compound & symmetry & system & functional & remark & result \\
\hline
BiBO3 & P2/c & - & r²SCAN & - & density 6.86 g/cm³ \\
amorphous Hf59Nb20Si11Al10 oxide & - & - & r2SCAN with HSE06's shift & a learned potential made the glass & calculated Tauc gap 4.33 eV; refractive index at 633 nm 2.025 \\
Ca2Ba2P2O & I4/mmm & - & r2SCAN with spin–orbit coupling & - & valence spin splitting 0.00 meV; valence spin splitting coefficient α 0.00 eV Å; conduction spin splitting 0.00 meV; conduction spin splitting coefficient α 0.00 eV Å \\
TlLaS2 & R3m & - & LDA & - & mean electron mass 2.27 electron masses \\
SrBPO5 & P3121 & - & r²SCAN & - & bulk modulus 98 GPa \\
Pb2CaBaCl8 & Pmmm & - & r2SCAN+rVV10 & - & energy of formation -2.15 eV per atom \\
MgSb4O8 & P-1 & - & MACE-MPA-0 (machine-learned potential) & - & lowest optical phonon at the zone centre (negative if imaginary) -157.6 cm⁻¹ \\
Al2CaP2 & P6_3/mmc & - & r2SCAN+rVV10 & - & energy of formation -0.89 eV per atom \\
Sr3Ga3Ge2SbO14 & P321 & electrons & HSE06 with spin–orbit coupling & - & highest power factor over relaxation time (300 K) 2.6 ×10¹⁰ W/(m K² s); highest power factor over relaxation time (600 K) 7.1 ×10¹⁰ W/(m K² s); highest power factor over relaxation time (900 K) 13 ×10¹⁰ W/(m K² s) \\
Ba2GeS5 & Cm & - & r2SCAN+rVV10 & - & energy above hull 88 meV/atom; cohesive energy 4.42 eV/atom; density 3.89 g/cm³ \\
In6RhCa & P4/mmm & - & r²SCAN & - & absorption of a small sphere in water (400 to 700 nm) 13 μm²/μm³; absorption of a small sphere in water (700 to 1350 nm) 5.9 μm²/μm³ \\
PrMg2Ni9 & R-3m & - & r²SCAN & - & site moments without 4f moments (Pr) -0.05 μB \\
SnTl3Rb3O8 & R-3m & - & r²SCAN & - & mean Bader charge (Rb) 0.85 e; mean Bader charge (Tl) 1.54 e; mean Bader charge (Sn) 2.45 e; mean Bader charge (O) -1.20 e \\
Al4Fe3 & I4/mmm & - & GGA-PBEsol & doubtful: the cell is unstable against strain in DFT & shear modulus (Hill average) 93.56 GPa; Young's modulus (Hill average) 231.6 GPa; elastic constant C11 228.3 GPa; elastic constant C12 111.3 GPa; elastic constant C13 114.5 GPa; elastic constant C33 191.9 GPa \\
CdBe2SSe2 & Cmc2_1 & on the lattice of Be2ZnSSe2 & evGW@r2SCAN & - & calculated band gap 4.57 eV \\
SnZnCu2S4 & I-4 & - & AMSET without the carriers' screening of phonons (r2SCAN's bands fitted to HSE06's, with spin-orbit coupling) & - & mobility of holes at 600 K by AMSET 24 cm²/(V s); peak power factor with holes at 600 K by AMSET 35.3 μW/(cm K²); Seebeck coefficient with 10¹⁹ holes per cm³ at 600 K by AMSET 491 μV/K; peak figure of merit with holes at 600 K for an assumed lattice 1.10; mobility of holes at 600 K by AMSET along the second-best axis 23 cm²/(V s); rate at which polar phonons scatter holes in the pure crystal at 600 K 80.4 per ps \\
CuSO4 & C2/c & at 300 K & r²SCAN & - & cubic forces at classical thermal displacements percent of harmonic 14; four phonon percent of heat carrying phonons scattering 22; tunnelling percent of conductivity 6 \\
Mg4RhPd2Au & R-3m & - & HSE & - & volume 15.9 Å³ per atom \\
amorphous AlMgO (atomic ratio Al:Mg:O = 28.6:14.3:57.1) & - & nitrogen replacing oxygen (N_O), mean over sites & r²SCAN & the same calculation in HSE06 failed its lab check; a learned potential made the glass & transition level above valence band (+1/0) 0.53 eV; transition level above valence band (0/-1) 1.15 eV; transition level above valence band (+1/-1) 0.84 eV \\
CuSeO4 & P2_1/m & - & r²SCAN & - & electron mass (along a) 5.5 m_e; electron mass (along b) 12 m_e; electron mass (normal to the ab plane) 13 m_e \\
CuInSn & P42/mmc & - & optB86b-vdW & - & volume 21.7 Å³ per atom \\
SrF2(111) contacted by YH2(111) & - & - & r2SCAN+rVV10 with HSE06 band edges & this method failed a lab check: a barrier's change between two metals on one substrate & electron barrier 1.66 eV; hole barrier 7.41 eV \\
AuRb4I3 & Cmmm & - & TASK & - & calculated band gap 5.44 eV \\
AlTi4Hf & Cmmm & - & r²SCAN & - & field gradient Vzz (Hf) 1.09 ×10²¹ V/m²; field gradient's asymmetry (Hf) 0.55; quadrupole coupling size (Hf) 89.2 MHz; highest NQR line (Hf) 18.5 MHz; field gradient Vzz (Al) 1.23 ×10²¹ V/m²; field gradient's asymmetry (Al) 0.08 \\
Pt3Si(110) on a MgTi2O5(110) substrate & - & - & r2SCAN+rVV10 & this method failed a lab check: work of separation & work of separation 1.33 J/m² \\
alpha-MoMnO4 & - & temperature: 300 & Boltzmann equation in PET-OMat, on a structure that the potential relaxed and DFT didn't & without scattering by spins & mean lattice thermal conductivity at 300 K by the Boltzmann equation in a learned potential 1.23 W/(m K); lattice thermal conductivity in its best direction at 300 K by the Boltzmann equation in a learned potential 1.30 W/(m K); lattice thermal conductivity in its worst direction at 300 K by the Boltzmann equation in a learned potential 1.15 W/(m K); ratio of the best direction's lattice thermal conductivity to the worst's at 300 K by the Boltzmann equation in a learned potential 1.13; mean lattice thermal conductivity with one isotope of each element at 300 K by the Boltzmann equation in a learned potential 1.23 W/(m K); lattice thermal conductivity along a at 300 K by the Boltzmann equation in a learned potential 1.29 W/(m K) \\
Na3GdMn3O3(AsO4)3 & P63/m & - & r2SCAN+U & - & field gradient Vzz (As) -7.33 ×10²¹ V/m²; field gradient's asymmetry (As) 0.03; quadrupole coupling size (As) 55.2 MHz; highest NQR line (As) 27.6 MHz \\
Bi2Te3 & C2/m & fluorine replacing tellurium (F_Te), site 4i at 0.43 0 0.14 & r2SCAN+rVV10 with HSE06 band edges & - & transition level above valence band (+1/0) 0.54 eV; transition level below conduction band (+1/0) 0.00 eV \\
ZnCuAgSiTe4 & I-4 & - & GW (G₀W₀@r2SCAN) & - & quasiparticle weight at valence top 0.73; quasiparticle weight at conduction bottom 0.75 \\
TiN(100) on a TaMoN(001) substrate & - & - & r2SCAN+rVV10 & - & work of separation 3.59 J/m²; shortest distance across 2.12 Å; contact potential 0.200 eV \\
HfAlC2 & P4/mmm & - & GGA-PBEsol & - & bulk modulus 207 GPa \\
In5MgTe8 & C2 & - & r2SCAN+rVV10 & - & nearest neighbours (In–Te) 2.81 Å; nearest neighbours (Mg–Te) 2.81 Å \\